Computed values

At the r²SCAN level, Na2Au3Sn5 (space group Cmc21, no. 36) shows a bulk modulus B0 of 59 GPa.

At the PBEsol, Reuss's bound at 300 K, on the crystal relaxed again in that level, Ta (space group Im-3m) shows a bulk modulus B0 of 203 GPa. Experiment gives it a bulk modulus of 205.7 GPa (isothermal, piston-cylinder compression).